When H1 Li2 Sb1 Sr1 in Cmcm is calculated with r2SCAN shifted to the HSE06 gap, the calculated absorption onset energy minus bandgap is 0.39 eV, the direct absorption edge (α = 10 μm⁻¹) is 2.54 eV, the absorption coefficient at 589 nm from direct transitions is 1.8 per μm and the ideal solar cell efficiency η (thickness L = 0.5 μm, direct absorption) is 17.5 %.
When Cl3 I1 K2 Pd1 in Amm2 is calculated with r2SCAN+rVV10 shifted to the HSE06 gap, the calculated absorption onset energy minus bandgap is 0.95 eV, the direct absorption edge (α = 10 μm⁻¹) is 3.24 eV, the absorption coefficient at 589 nm from direct transitions is 0.012 per μm and the ideal solar cell efficiency η (thickness L = 0.5 μm, direct absorption) is 5.2 %.
When Pu1 Rb1 Te3 Zn1 in Cmcm is calculated with r2SCAN+rVV10 shifted to the HSE06 gap, the calculated absorption onset energy minus bandgap is 0.37 eV, the direct absorption edge (α = 10 μm⁻¹) is 2.20 eV, the absorption coefficient at 589 nm from direct transitions is 2.0 per μm and the ideal solar cell efficiency η (thickness L = 0.5 μm, direct absorption) is 18.6 %.
We ran r2SCAN+rVV10 shifted to the HSE06 gap on Cs4 S5 U1 in I4 and found that its calculated absorption onset energy minus bandgap is 0.28 eV, its direct absorption edge (α = 10 μm⁻¹) is 2.56 eV, its absorption coefficient at 589 nm from direct transitions is 0.00 per μm and its ideal solar cell efficiency η (thickness L = 0.5 μm, direct absorption) is 9.6 %.
We ran r2SCAN+rVV10 shifted to the HSE06 gap on Er3 Na4 Se8 Y1 in R3̄m (remark: 4f levels left out) and found that its calculated absorption onset energy minus bandgap is 0.99 eV, its direct absorption edge (α = 10 μm⁻¹) is 3.72 eV, its absorption coefficient at 589 nm from direct transitions is 0.00 per μm and its ideal solar cell efficiency η (thickness L = 0.5 μm, direct absorption) is 0.6 %.
When Au1 Ce1 K1 Se3 in Cmcm is calculated with r2SCAN+rVV10 shifted to the HSE06 gap, the calculated absorption onset energy minus bandgap is 0.41 eV, the direct absorption edge (α = 10 μm⁻¹) is 1.96 eV, the absorption coefficient at 589 nm from direct transitions is 17 per μm and the ideal solar cell efficiency η (thickness L = 0.5 μm, direct absorption) is 20.9 %.
We ran r2SCAN+rVV10 shifted to the HSE06 gap on RbK2TaTe4 in I-42m and found that its calculated absorption onset energy minus bandgap is 0.05 eV, its direct absorption edge (α = 10 μm⁻¹) is 2.35 eV, its absorption coefficient at 589 nm from direct transitions is 5.9 per μm and its ideal solar cell efficiency η (thickness L = 0.5 μm, direct absorption) is 24.3 %.
We ran r2SCAN shifted to the HSE06 gap on Ca1 F6 Li1 Pd1 in P4₂nm and found that its calculated absorption onset energy minus bandgap is 0.08 eV, its direct absorption edge (α = 10 μm⁻¹) is 5.81 eV, its absorption coefficient at 589 nm from direct transitions is 0.00 per μm and its ideal solar cell efficiency η (thickness L = 0.5 μm, direct absorption) is 3.4 %.